Calculated properties

HSE06 hybrid DFT gives the V_O-Hᵢ associate in ZrHfO₄ (space group Pc, monoclinic) (an ordered alloy) a total magnetic moment in charge state +3 of 0 μB, a total magnetic moment in charge state -1 of 0 μB, a total magnetic moment in charge state -2 of 1 μB and a total magnetic moment in charge state -3 of 0 μB.
DFT (PBEsol) predicts that Cd₃MgSSe₃ (space group R3m, rhombohedral) (+2% biaxial strain in the (0001) plane, other dimensions held) has a strain energy of 7.753 meV/atom and a half-trace of the in-plane stress tensor (compression negative) of 2.230 GPa.
HISS predicts that HgCu₂GeS₂Te₂ (space group C2, monoclinic) has a calculated Eg^dir of 1.184 eV.
PET-OMAD-S (machine-learned potential) gives CdMg₃Se₄ (space group Cm, monoclinic) a volume per atom of 26.7 A^3/atom.
r2SCAN meta-GGA predicts that Cu₂Pt₃Pd₂ (space group C2/m, monoclinic) has a L* value of 87, an a* (CIELAB colour) of 1, a b* of 4 and a chroma (C*ab) of 4.
r2SCAN meta-GGA gives CaRhF6 (space group C2/m) a mean Bader charge on calcium atoms of 1.73 e, a mean Bader charge on rhodium atoms of 2.08 e and a mean Bader charge on fluorine atoms of -0.63 e.
r²SCAN+SOC gives CuPd₅Mn₄ (space group Pmmm, orthorhombic) a mL(Cu) with spins along the c direction of 0.005 μB and a Cu orbital moment for magnetization along the a axis of 0.005 μB.
r²SCAN+rVV10 predicts that Al₂Ba₃Sb₄ (space group Pnma, orthorhombic) has a normalized first moment of the occupied Sb 5p projected density of states about the VBM of -1.86 eV.
r2SCAN meta-GGA predicts that CuCaSrBa₂ (space group P4/mmm, tetragonal) has a product of resistivity and electron mean free path along the least favourable axis of 37.2 ×10⁻¹⁶ Ω m².
r2SCAN meta-GGA gives Al₈Y₃La (space group P3m1, trigonal) a free-carrier plasma energy without interband screening of 3.51 eV, a minimum unscreened plasma energy over polarizations of 3.35 eV, an energy of the lowest-lying plasmon of 13.99 eV, a fraction of incident sunlight absorbed by an opaque specimen of 39 %, a fraction of daylight transmitted by a 10-nm-thick film of 17 % and a hyperbolic bandwidth of 0.00 eV.
r2SCAN meta-GGA gives the O_N-V_N associate in β-Si₃N₄ a metastable (2+/+) charge transition level above the VBM of 1.56 eV and a metastable (+/0) charge transition level above the VBM of 1.18 eV.
PBEsol+DMFT at 600 K predicts that V₄La₂Li₃O₁₂ (space group P4₂/mmc, tetragonal) (double counting: following, bands: pbesol, kelvin: 600) has a DMFT magnetic-ion character of the band-edge states (lesser of the two edge values, 0 if there is no gap or a broad band defines it) of 0.00 %.
r²SCAN+rVV10 predicts that the (130) surface of BaSbO2Cl (space group Cmcm) (remark: about 0.8 eV more on a face of like energy) has a surface semilocal EA of 1.81 eV and a surface ionisation potential from a semi-local functional of 5.14 eV.
DFT (PBEsol) predicts that GaCuRhCa₂ (space group Imm2, orthorhombic) (at 0.5 GPa) has a min. optical phonon freq. at Γ (imag. as negative) of 102.8 cm-1.
G0W0 and the Bethe-Salpeter equation, for the lowest exciton, which may be dark or indirect gives CsBiGeS4 (space group P21/c) (on the r2SCAN+rVV10 structure) (remark: estimated for the indirect exciton, with the direct one at 2.90 eV) a calculated optical bandgap of 2.75 eV. As measured, CsBiGeS4 (monoclinic) has a band gap of 2.28 eV.
r2SCAN meta-GGA gives Al₇InBa₂ (space group P4̄m2, tetragonal) a volume per atom of 24.4 A^3/atom.